Simulation summary

Compound & Theory & m_spin(Fe) [μ_B] \\
\hline
marcasite FeTe2 & r2SCANh & 0.00 \\